According to r2SCAN+rVV10, the tetragonal ZrAl₃(001)/fcc Cu(100) interface has a work of separation of 3.31 J/m², a smallest cross-interface atomic separation of 2.41 Å and a V_CPD of -0.366 eV.
At the r2SCAN+rVV10 level, the cubic AuZn(110)/tetragonal HfO₂(100) interface (remark: this method failed a lab check: work of separation) shows a work of separation of 1.17 J/m².
At the r2SCAN+rVV10 level, the tetragonal TlSe(110)/tetragonal TlInSe₂(110) interface shows a work of separation of 0.643 J/m², a smallest cross-interface atomic separation of 3.42 Å and an interfacial dipole of 0.0482 eV.
At the r2SCAN+rVV10 level, the orthorhombic InOF(101)/monoclinic As₂Se₃(010) interface shows a work of separation of 0.41 J/m², a smallest cross-interface atomic separation of 2.82 Å and an interfacial dipole of 0.82 eV.
At the r2SCAN+rVV10 level, the tetragonal V₅Si₃(100)/tetragonal BaZrN₂(001) interface (remark: this method failed a lab check: work of separation) shows a work of separation of 1.85 J/m².
At the r2SCAN+rVV10 level, the wolframite InNbO₄(010)/rhombohedral GaF₃(011̄2) interface shows a work of separation of 1.20 J/m², a smallest cross-interface atomic separation of 1.93 Å and an interfacial dipole of -2.68 eV.
According to r2SCAN+rVV10, the CsCl-type YbIn(100)/orthorhombic GeAsSe(001) interface (remark: this method failed a lab check: work of separation) has a work of separation of 2.27 J/m².
According to r2SCAN+rVV10, I4/m Ti5Te4(110) on P63/mmc Lu(10-10) has a work of separation of 1.68 J/m², a smallest cross-interface atomic separation of 2.88 Å and a V_CPD of 0.05 eV.
According to r2SCAN+rVV10, Fm-3m Ar(111) on R-3m KLaS2(0001), fit 2 has a work of separation of 0.111 J/m², a smallest cross-interface atomic separation of 3.25 Å and an interfacial dipole of 0.180 eV.
According to r2SCAN+rVV10, I4/mcm W5Si3(101) on Pmmn Cu3Sn(100) has a work of separation of 2.97 J/m², a smallest cross-interface atomic separation of 2.43 Å and a V_CPD of 0.05 eV.
At the r2SCAN+rVV10 level, a Sn(100) coating on N-terminated ε-Fe2N-type Ta₂N(112̄1) shows a work of separation of 1.21 J/m² and an interfacial distance of 1.99 Å.
According to r2SCAN+rVV10, the rhombohedral PdCoO₂(011̄2)/4H-CdBr₂(0001) [4H polytype] interface (remark: this method failed a lab check: work of separation) has a work of separation of 0.34 J/m².
According to r2SCAN+rVV10, the cubic InP(110)/rhombohedral RbYS₂(101̄4) interface has a work of separation of 0.586 J/m², a smallest cross-interface atomic separation of 2.63 Å and an interfacial dipole of 1.35 eV.
At the r2SCAN+rVV10 level, P4/nmm Ta2Se(001) on R-3m NaHoS2(0001) (remark: this method failed a lab check: work of separation) shows a work of separation of 0.344 J/m².
According to r2SCAN+rVV10, the monoclinic SrNb₂O₆(010)/cubic Ge(110) interface has a work of separation of 0.91 J/m², a smallest cross-interface atomic separation of 1.92 Å and an interfacial dipole of -1.29 eV.
According to r2SCAN+rVV10, Im-3m Ta(100) on I4/mcm Hf2Si(001) has a work of separation of 4.84 J/m², a smallest cross-interface atomic separation of 2.61 Å and a V_CPD of -0.835 eV.
At the r2SCAN+rVV10 level, the cubic TaIr₃(110)/cubic AlAs(110) interface (remark: this method failed a lab check: work of separation) shows a work of separation of 3.53 J/m².
According to r2SCAN+rVV10, the cubic InSb(110)/rhombohedral BaTiO₃(112̄0) interface has a work of separation of 0.60 J/m², a smallest cross-interface atomic separation of 2.13 Å and an interfacial dipole of 0.72 eV.
At the r2SCAN+rVV10 level, the orthorhombic Zn₂SnO₄(101) [spinel (111)]/orthorhombic InGaN₂(100) [wurtzite (11-20)] interface shows a work of separation of 1.81 J/m², a smallest cross-interface atomic separation of 1.89 Å and an interfacial dipole of -0.96 eV.
At the r2SCAN+rVV10 level, a Fe(110) coating on Ga₂O₃(010) (β-gallia type) (remark: this method failed a lab check: a work of adhesion's change between two substrates) shows a work of separation of 2.68 J/m², a metal–substrate work of adhesion W_a (not exceeding 2σ_metal) of 2.68 J/m² and a contact angle θ of 93.3 degrees.
According to r2SCAN+rVV10, the cubic CoSi₂(110)/fluorite-type NiSi₂(110) interface, lattice match 3 has a work of separation of 3.98 J/m², a smallest cross-interface atomic separation of 2.24 Å and a V_CPD of 0.320 eV.
According to r2SCAN+rVV10, the hexagonal Hf₅Al₃N(101̄0)/L12 CuAu₃(110) interface has a work of separation of 4.04 J/m², a smallest cross-interface atomic separation of 2.50 Å and a V_CPD of -0.17 eV.
According to r2SCAN+rVV10, the body-centered tetragonal In(101)/C15 YNi₂(111) interface has a work of separation of 2.82 J/m², a smallest cross-interface atomic separation of 2.59 Å and a V_CPD of 0.282 eV.
At the r2SCAN+rVV10 level, the cubic KTaO₃(110)/perovskite CaSnO₃(001) interface, lattice match 2 shows a work of separation of 2.88 J/m², a smallest cross-interface atomic separation of 2.00 Å and an interfacial dipole of 0.197 eV.
At the r2SCAN+rVV10 level, the α-BiTaO₄(010)/hexagonal ZnO(112̄0) interface shows a work of separation of 1.08 J/m², a smallest cross-interface atomic separation of 2.04 Å and an interfacial dipole of -1.80 eV.
According to r2SCAN+rVV10, a Pb(111) coating on ilmenite-type MgTiO₃(0001) (remark: this method failed a lab check: a work of adhesion's change between two substrates) has a work of separation of 0.59 J/m², a metal–substrate work of adhesion W_a (not exceeding 2σ_metal) of 0.59 J/m² and a contact angle θ of 75 degrees.
According to r2SCAN+rVV10, a RuAl(110) coating on C40-type TaSi₂(101̄1) (remark: this method failed its lab check) has a work of separation of 3.82 J/m², a metal–substrate work of adhesion W_a (not exceeding 2σ_metal) of 3.82 J/m² and a contact angle θ of 65 degrees.
At the r2SCAN+rVV10 level, a Bi(0001) coating on rhombohedral trifluoride-type AlF₃(112̄0) (remark: this method failed a lab check: a work of adhesion's change between two substrates) shows a work of separation of 0.23 J/m², a metal–substrate work of adhesion W_a (not exceeding 2σ_metal) of 0.23 J/m² and a contact angle θ of 105 degrees.
At the r2SCAN+rVV10 level, the cubic ScPd₃(111)/orthorhombic BaPdS₂(110) interface (remark: this method failed a lab check: work of separation) shows a work of separation of 1.23 J/m².
According to r2SCAN+rVV10, the hexagonal CdSe(112̄0)/orthorhombic Ca₂Si(001) interface has a work of separation of 1.12 J/m², a smallest cross-interface atomic separation of 2.43 Å and an interfacial dipole of 1.52 eV.
At the r2SCAN+rVV10 level, the rhombohedral NiS(101̄1)/rhombohedral RbPrSe₂(101̄4) interface (remark: this method failed a lab check: work of separation) shows a work of separation of 0.49 J/m².
According to r2SCAN+rVV10, the rock-salt ThP(100)/tetragonal ScPO₄(110) interface (remark: this method failed a lab check: work of separation) has a work of separation of 0.71 J/m².